formula & space group & theory & perceptual lightness L* & CIE 1976 a* coordinate & color parameter b* & metric chroma C*$_{ab}$ \\
\hline
Pd$_6$LaP$_4$ & P-6m2, No. 187 & r2SCAN & 71 & 1 & 5 & 6 \\
Hf$_2$CaN$_3$ & P6$_3$/mmc, No. 194 & r2SCAN & 52 & 28 & 16 & 32 \\
YZnSi & P-6m2 & r2SCAN & 74 & -2 & 7 & 7 \\
RhAuZn2 & P4/mmm & r2SCAN & 75 & 3 & -1 & 3 \\
In$_4$YCa$_3$ & P4/mmm, No. 123 & r2SCAN & 83 & -3 & 1 & 3 \\
RhFeZrSc & P4mm, No. 99 & r2SCAN & 76 & 2 & 4 & 4 \\
Pr5Bi3 & P63/mcm & r2SCAN+rVV10 & 68 & 3 & -6 & 6 \\
Cu$_9$Mg$_2$Ca & P6$_3$/mmc, No. 194 & r2SCAN & 87 & 3 & 7 & 7 \\
AlMnOs$_2$ & Fm-3m, No. 225 & r2SCAN & 80 & -1 & 0.00 & 1 \\
AlZn$_2$Mg$_5$ & P6$_3$/mmc, No. 194 & r2SCAN & 92 & -1 & -1 & 1 \\
Cd$_2$Sr$_5$Sb$_5$F & Cmcm, No. 63 & r2SCAN+rVV10 & 68 & 2 & -5 & 6 \\
Pd6Sn2Sb & P-62m & r2SCAN & 81 & -2 & 5 & 6 \\
HfNbRu2 & P4/mmm & r2SCAN & 78 & -2 & 1 & 2 \\
Ba2Sn2As2P & C2/m & r2SCAN+rVV10 & 70 & 1 & -2 & 2 \\
Hg$_2$La$_3$ & I4/mmm, No. 139 & r2SCAN & 85 & -2 & 4 & 5 \\
Sn$_4$Au$_2$Ca$_3$ & C2/m, No. 12 & r2SCAN & 82 & -2 & 1 & 3 \\
HfSbTe & Immm, No. 71 & r2SCAN+rVV10 & 73 & 1 & 4 & 4 \\
Bi$_3$In$_2$Mg$_2$ & P-1, No. 2 & r2SCAN+rVV10 & 84 & -1 & 2 & 2 \\
SnAuNaTe$_2$ & P2/c, No. 13 & r2SCAN+rVV10 & 70 & 0.00 & -4 & 5 \\
IrRh$_2$Ni & I4/mmm, No. 139 & r2SCAN & 91 & -1 & 2 & 2 \\
Au$_6$CaSr$_2$ & P6/mmm, No. 191 & r2SCAN & 75 & -9 & 9 & 13 \\
Eu$_2$Sr$_2$P$_2$O & I4/mmm, No. 139 & r2SCAN+rVV10 & 57 & 1 & -7 & 7 \\
Cu$_2$RhY$_3$ & P-3m1, No. 164 & r2SCAN & 71 & 4 & 5 & 7 \\
PdTi$_6$Ge & Pm-3, No. 200 & r2SCAN & 82 & 2 & 10 & 10 \\